Calculated properties

V₄Si₂CN [P3̄m1, trigonal]; r2SCAN; mean atoms-in-molecules (AIM) basin volume for V: 8.8 Å^3; mean atoms-in-molecules (AIM) basin volume for Si: 16.8 Å^3; mean atoms-in-molecules (AIM) basin volume for C: 10.4 Å^3; mean atoms-in-molecules (AIM) basin volume for N: 9.6 Å^3